DFT results

We ran Boltzmann equation in PET-MAD, on a structure that the potential relaxed and DFT didn't on MgCdMo3O8 (P6_3mc, hexagonal) (temperature: 300) and found that its coherence (tunnelling) conductivity normalised to total κ_L at room temperature (BTE, MLIP force constants) is 4.00 %, its 4-phonon scattering normalised by total scattering for heat-transporting modes at room temperature (phonon Boltzmann equation, MLFF) is 4.0 %, its Λ_50 at room temperature (phonon BTE, MLIP) is 36.1 nm, its a-axis lattice thermal conductivity at room temperature (BTE, machine-learned potential) is 8.25 W/(m K), its κ_L along b at room temperature (BTE, MLIP) is 8.25 W/(m K) and its lattice thermal conductivity along the c axis at room temperature (BTE, MLIP) is 3.78 W/(m K).

When Ca2NCl (R-3m) is calculated with hybrid DFT (HSE06), the calculated band gap is 3.5 eV.

We ran HLE16 on RbKSe5 (Cm) and found that its direction-averaged optical dielectric constant is 6.054 and its orientationally averaged refractive index in the long-wavelength limit is 2.461.

We ran DFT (r2SCAN) on CaLaNi2Al4 (Amm2) and found that its lightness in the CIE L*a*b* color space is 77, its colour parameter a* is -2, its CIELAB yellow-blue coordinate b* is -1 and its CIELAB chroma is 2.

We ran SevenNet-l3i5 (machine-learned potential) on Hf3MoSe6 (R-3, rhombohedral) and found that its lowest q = 0 optical phonon frequency ν_opt (minus sign if imaginary) is 61.53 1/cm.

We ran DFT (r2SCAN) on Ca2Au7 (Cmcm, orthorhombic) and found that its Fermi-level density of states is 0.30 per eV per atom.

We ran DD-r2SCANH with spin-orbit coupling on Cs2RbGaOS2 (P2_1/c, monoclinic) and found that its DD-r2SCANH minimum direct gap minus fundamental gap is 0.11 eV.

We ran DFT (r2SCAN) on CsPr(CO3)2 (P-1, triclinic) and found that its mean atoms-in-molecules (AIM) basin volume for Cs is 34.0 Å^3, its mean atoms-in-molecules (AIM) basin volume for Pr is 16.9 Å^3, its mean atoms-in-molecules (AIM) basin volume for C is 3.1 Å^3 and its mean atoms-in-molecules (AIM) basin volume for O is 15.6 Å^3.

When Pb3GeO8 (Immm, orthorhombic) is calculated with DFT (r2SCAN), the cell volume per atom is 13 Å³/atom.

We ran DFT (r2SCAN) on HfNbC2 (P4/mmm, tetragonal) (remark: metallic, and in good metals electrons carry most of the heat) and found that its bulk/shear modulus ratio is 1.34, its longitudinal sound velocity is 7.33 km s⁻¹, its transverse sound velocity is 4.48 km s⁻¹, its mean sound speed is 4.95 km s⁻¹, its Debye characteristic temperature is 647 K and its minimum phonon thermal conductivity is 1.7 W/(m K).

We ran hybrid DFT (HSE06) on Sr5NbN5 (Pbcm, orthorhombic) and found that its electronic dielectric constant is 5.18, its real part of the refractive index is 2.28, its Δn is 0.036, its R (below E_g) is 0.152 and its electronic polarizability volume is 29.3 Å³ per formula unit.

We ran r2SCAN+rVV10 on Bi2Sn2Se5 (P-3m1, trigonal) and found that its electric field gradient V_zz at Bi is -1.16 ×10²¹ V/m², its bismuth electric field gradient (EFG) asymmetry parameter is 0.00, its magnitude of the Bi quadrupole coupling constant is 11.9 MHz, its highest-frequency Bi NQR line is 1.98 MHz, its electric field gradient V_zz at Sn is -0.098 ×10²¹ V/m² and its tin electric field gradient (EFG) asymmetry parameter is 0.00.

We ran r2SCAN + spin-orbit coupling on BaSrAuP (F-43m, cubic) (remark: The undoped crystal's own electrons and holes change the coefficient by 10 μV/K or more up to 10¹⁹ per cm³ at 900 K, and the second set's often at heavier doping and lower temperature too. Those values hang on the gap, and on giving electrons and holes the same relaxation time. r2SCAN usually makes a gap too narrow. HSE06 gives these bands a gap of 0.91 eV) and found that its undoped electrical conductivity over relaxation time at 600 K is 0.0098 ×10¹⁸ per Ω m s and its undoped electrical conductivity over relaxation time at 900 K is 0.24 ×10¹⁸ per Ω m s.

When Ba6PdP (C2/m, monoclinic) is calculated with r2SCAN+rVV10, the phosphorus electric field gradient (EFG) asymmetry parameter is 0.26.

When SrPtCuAs2 (P4/nmm, tetragonal) is calculated with DFT (r2SCAN), the density of states at the Fermi level with spin-orbit coupling is 0.26 per eV per atom.

When potassium tetraperoxotantalate(V) (I-42m, tetragonal) is calculated with hybrid DFT (HSE06), the calculated band gap is 5.5 eV.